Computed values

calcium ruthenium phosphide (Ca2RuP4) (space group #14), Mössbauer signal from 99Ru nuclei by r²SCAN -> δ_IS (Ru, rel. to Ru metal) -0.37 mm/s, nuclear quadrupole coupling constant of ruthenium 0.94 mm/s, principal component of the electric field gradient at the ruthenium site 12.2 ×10²¹ V/m², quadrupole asymmetry parameter for ruthenium 0.15
SrCaRu2Si2 (space group P4mm), 99Ru Mössbauer spectrum by r²SCAN -> δ_IS (Ru, rel. to Ru metal) -0.33 mm/s, nuclear quadrupole coupling constant of ruthenium 0.74 mm/s, principal component of the electric field gradient at the ruthenium site 9.58 ×10²¹ V/m², quadrupole asymmetry parameter for ruthenium 0.02
La8RuIn3 intermetallic (space group #186), Mössbauer signal from 99Ru nuclei by r²SCAN -> δ_IS (Ru, rel. to Ru metal) 0.18 mm/s, nuclear quadrupole coupling constant of ruthenium 0.33 mm/s, principal component of the electric field gradient at the ruthenium site 4.21 ×10²¹ V/m², quadrupole asymmetry parameter for ruthenium 0.00
sodium ruthenium chloride (Na3RuCl7) (space group #8), Mössbauer signal from 99Ru nuclei by r2SCAN+rVV10 -> δ_IS (Ru, rel. to Ru metal) -0.39 mm/s, nuclear quadrupole coupling constant of ruthenium 1.54 mm/s, principal component of the electric field gradient at the ruthenium site 19.9 ×10²¹ V/m², quadrupole asymmetry parameter for ruthenium 0.23
Ti3Ru2Au intermetallic (space group #123), Mössbauer signal from 99Ru nuclei by r²SCAN -> δ_IS (Ru, rel. to Ru metal) 0.08 mm/s, nuclear quadrupole coupling constant of ruthenium 0.14 mm/s, principal component of the electric field gradient at the ruthenium site 1.83 ×10²¹ V/m², quadrupole asymmetry parameter for ruthenium 0.00
RuFeLa2As2O2 (space group #115), Mössbauer signal from 99Ru nuclei by r²SCAN -> δ_IS (Ru, rel. to Ru metal) -0.46 mm/s, quadrupole asymmetry parameter for ruthenium 0.00
V3Mn2Ru intermetallic (space group #123), Mössbauer signal from 99Ru nuclei by r²SCAN -> δ_IS (Ru, rel. to Ru metal) 0.09 mm/s, nuclear quadrupole coupling constant of ruthenium 0.18 mm/s, principal component of the electric field gradient at the ruthenium site 2.33 ×10²¹ V/m², quadrupole asymmetry parameter for ruthenium 0.00
NbRu2Au intermetallic (space group #123), Mössbauer signal from 99Ru nuclei by r²SCAN -> δ_IS (Ru, rel. to Ru metal) -0.20 mm/s, nuclear quadrupole coupling constant of ruthenium 0.26 mm/s, principal component of the electric field gradient at the ruthenium site 3.35 ×10²¹ V/m², quadrupole asymmetry parameter for ruthenium 0.37
Y2RuZn intermetallic (space group #123), Mössbauer signal from 99Ru nuclei by r²SCAN -> δ_IS (Ru, rel. to Ru metal) -0.10 mm/s, nuclear quadrupole coupling constant of ruthenium 0.28 mm/s, principal component of the electric field gradient at the ruthenium site 3.55 ×10²¹ V/m², quadrupole asymmetry parameter for ruthenium 0.00
Y2Ni4RuGa3 (space group P-4m2), 99Ru Mössbauer spectrum by r²SCAN -> δ_IS (Ru, rel. to Ru metal) -0.17 mm/s, nuclear quadrupole coupling constant of ruthenium -0.29 mm/s, principal component of the electric field gradient at the ruthenium site -3.69 ×10²¹ V/m², quadrupole asymmetry parameter for ruthenium 0.00
thorium ruthenium germanide (ThRu2Ge2) (space group #139), Mössbauer signal from 99Ru nuclei by r²SCAN -> δ_IS (Ru, rel. to Ru metal) -0.43 mm/s, nuclear quadrupole coupling constant of ruthenium 0.04 mm/s, principal component of the electric field gradient at the ruthenium site 0.55 ×10²¹ V/m², quadrupole asymmetry parameter for ruthenium 0.00
bismuth ruthenium oxide (Bi2RuO6) (space group #136), Mössbauer signal from 99Ru nuclei by r²SCAN -> δ_IS (Ru, rel. to Ru metal) -0.01 mm/s